We ran r2SCAN+rVV10 on bismuth(III) chloride (space group P6₃/mmc, #194) and found that its magnetic moment is 0.00 μB per atom.
We ran HSE on LiNb₃O₂N₂ (space group P6₃/mmc, #194) and found that its calculated band gap is 0.00 eV.
When MgPd₂Ga (space group Fm-3m, #225) is calculated with r²SCAN, the share of sunlight that a flat surface absorbs is 25 %, the plasmonic quality −ε1/ε2 at 633 nm is 2.00, the reflectance at 633 nm is 75 %, the transmittance of daylight through a film 10 nm thick is 60 %, the contrast of the reflectance between polarisations at 633 nm is 0 points and the ratio of the second-greatest to the greatest of the three principal plasma energies is 1.
We ran r²SCAN on ScRhGe (space group P-62m, #189) and found that its spin polarisation of the current, negative for the minority spin is 0.0 %, its lowest plasma frequency of any direction is 1.57 eV, its highest plasma frequency of any direction is 6.73 eV, its resistivity times mean free path is 17.9 10⁻¹⁶ Ω m², its resistivity times mean free path, along the best axis is 6.9 10⁻¹⁶ Ω m² and its resistivity times mean free path, along the worst axis is 88.2 10⁻¹⁶ Ω m².